r²SCAN+U run on orthorhombic Ti₄HfMnO₁₂ (#65) finished: total spin moment = 0.00 μB/formula unit
DFT-r2SCAN run on tetragonal Be₂Pt₂LaC (#139) finished: net magnetic moment = 0.00 μB/formula unit
DFT-r2SCAN run on orthorhombic Pd₄BH₃ (#55) finished: net magnetic moment = 0.00 μB per formula unit
DFT-HSE06 run on LiCrSe2 (P-3m1) finished: magnetic moment = 3.0 μB per formula unit
DFT-r2SCAN run on monoclinic V₂PbTlF₉ (#15) finished: total magnetic moment per formula unit = 0.00 μB
DFT-r2SCAN run on tetragonal Tl₃Y₂ (#83) finished: total magnetic moment per formula unit = 0.00 μB
DFT-r2SCAN run on orthorhombic V₄HfPb₅O₁₅ (#25) finished: total spin moment = 0.00 μB/formula unit
DFT-r2SCAN run on skutterudite Ir₂Sn₃S₃ (#148) finished: magnetic moment per formula unit = 0.00 μB
DFT-r2SCAN run on tetragonal AlOCl (#137) finished: net magnetic moment = 0.00 μB/formula unit
DFT-PBEsol run on ThRu3Si2 (P6/mmm) finished: magnetic moment = 0.00 μB/formula unit
DFT-r2SCAN run on orthorhombic Mn₃TiHfGe₄ (#42) (remark: doubtful; another spin order may be lower) finished: net moment per formula unit = 5.58 μB
r²SCAN+U run on NiFeHfO5 (Cmc21) finished: net moment = 0.00 μB/formula unit
r²SCAN+rVV10 run on cubic NiLa₃Cl₃ (#214) finished: magnetic moment = 0.00 μB/formula unit
HSEsol run on trigonal SnRa₂Br₃Cl₃ (#157) finished: total spin moment = 0.00 μB/formula unit
r²SCANh run on monoclinic TaBiCaO₅ (#14) finished: total magnetic moment per formula unit = 0.00 μB
r²SCAN+rVV10 run on BaLaCuTe3 (Pnma) finished: total spin moment = 0.00 μB per formula unit
DFT-r2SCAN run on monoclinic NiGeSb (#14) finished: total spin moment = 0.00 μB per formula unit
r²SCAN+rVV10 run on rhombohedral Ti₂CBi (#166) (remark: the magnetic order is undecided) finished: total magnetic moment = 0.29 μB per formula unit
DFT-PBE run on orthorhombic Mn₅SrAs₃ (#63) finished: total magnetic moment per formula unit = 0.00 μB
r²SCAN+rVV10 run on Hf15Ti4C16As4 (P-3m1) finished: magnetic moment = 0.00 μB/formula unit
r²SCAN+rVV10 run on monoclinic CdAg₂P₈ (#14) finished: total spin moment = 0.00 μB per formula unit
DFT-r2SCAN run on trigonal Ca₂NaN (#164) finished: magnetic moment = 0.00 μB per formula unit
DFT-PBE run on Cs6TlTe2 (R-3m) finished: net magnetic moment = 0.00 μB per formula unit
DFT-r2SCAN run on Yb2O2Te (P-3m1) finished: net magnetic moment = 1.4 μB per formula unit